- CrNbC₂ [Pmm2]: HSE06 lowest q = 0 optical phonon frequency ν_opt (minus sign if imaginary) 213.8 1/cm
- LiAuH₂ [R3̄m], under uniaxial strain of -3% in the [112̄0] direction: LDA lowest q = 0 optical phonon frequency ν_opt (minus sign if imaginary) 237.9 1/cm
- V₆IrAl [Pm3̄]: PET-OMat-S (machine-learned potential) lowest q = 0 optical phonon frequency ν_opt (minus sign if imaginary) 133.3 1/cm
- AgAuSn₂ [P4/mmm], fixed AgInSn₂ cell: WC lowest q = 0 optical phonon frequency ν_opt (minus sign if imaginary) 14.89 1/cm
- BiSbAlS₄Br [Cm]: r2SCAN+D3(BJ) lowest q = 0 optical phonon frequency ν_opt (minus sign if imaginary) 50.92 1/cm
- NaYBi₂O₆ [R3], fixed NaScBi₂O₆ cell: r2SCAN lowest q = 0 optical phonon frequency ν_opt (minus sign if imaginary) 123.0 1/cm, average electronic part of the relative permittivity 5.843, zero-frequency electronic refractive index (directional average) 2.417
- Ti₅Pd [Cmmm], under uniaxial strain of +1% in the [100] direction: MACE-MPA-0 (machine-learned potential) lowest q = 0 optical phonon frequency ν_opt (minus sign if imaginary) 55.64 1/cm
- Hg2Zn2Se3Te [Cm], +2.4% biaxial strain in the (001) plane, other dimensions held: Stillinger-Weber (force field) lowest q = 0 optical phonon frequency ν_opt (minus sign if imaginary) 56.12 1/cm
- GaAlAsBi [P3m1]: PBEsol (remark: metallic, and in good metals electrons carry most of the heat; the lattice part leaves out scattering by electrons, so may be too high) lowest q = 0 optical phonon frequency ν_opt (minus sign if imaginary) 24.93 1/cm, directionally averaged lattice thermal conductivity κ_L at 300 K 4.691 W/(m·K), κ_L perpendicular to c at 300 K 5.765 W/(m·K), Tr(κ_L)/3 at 300 K with zero isotopic mass variance 4.706 W/(m·K)
- FeIrNi6 [P4/mmm]: r2SCAN (remark: doubtful) lowest q = 0 optical phonon frequency ν_opt (minus sign if imaginary) 127.4 1/cm
- InAl₂As₃ [Imm2]: PBEsol lowest q = 0 optical phonon frequency ν_opt (minus sign if imaginary) 64.90 1/cm, directionally averaged lattice thermal conductivity κ_L at 300 K 20.44 W/(m·K), Tr(κ_L)/3 at 300 K with zero isotopic mass variance 20.48 W/(m·K)
- ScSbS₂ [P1], fixed ScBiS₂ cell: PET-MAD-S 1.6 (machine-learned potential) (remark: doubtful) lowest q = 0 optical phonon frequency ν_opt (minus sign if imaginary) 44.24 1/cm